Formula & Symmetry & System & Functional & Remark & Result \\
\hline
CaRuO$_{3}$ & R$\bar{3}$, no. 148 & - & DFT (r2SCAN) & - & elastic constant (C15) 6.4 GPa \\
CuN3 & I41/amd & holes & r2SCAN with spin–orbit coupling & The undoped crystal's own electrons and holes change the coefficient by 10 μV/K or more up to 10¹⁸ per cm³ at 900 K, and the second set's often at heavier doping and lower temperature too. Those values hang on the gap, and on giving electrons and holes the same relaxation time. r2SCAN usually makes a gap too narrow. HSE06 gives these bands a gap of 2.03 eV & Seebeck coefficient at 900 K (doping 1e+18 per cm³) 623 μV/K; Seebeck coefficient at 900 K (doping 1e+19 per cm³) 522 μV/K; Seebeck coefficient at 900 K (doping 1e+20 per cm³) 330 μV/K; Seebeck coefficient at 900 K (doping 1e+21 per cm³) 168 μV/K \\
Sr$_{2}$PdCuP$_{2}$ & P$\bar{6}$m2, no. 187 & - & DFT (r2SCAN) & - & reflectance (450 nm) 32 %; reflectance (550 nm) 38 %; reflectance (633 nm) 30 %; reflectance (650 nm) 29 % \\
ThSiSe & I4/mmm & - & r2SCAN with spin–orbit coupling & The undoped crystal's own electrons and holes change the coefficient by 10 μV/K or more up to 10²⁰ per cm³ at 300 K, up to 10²¹ at 600 K and up to 10²¹ at 900 K, and the second set's often at heavier doping and lower temperature too. Those values hang on the overlap, and on giving electrons and holes the same relaxation time. r2SCAN can close a real gap. HSE06 gives these bands no gap & undoped Seebeck coefficient (900 K) 24 μV/K \\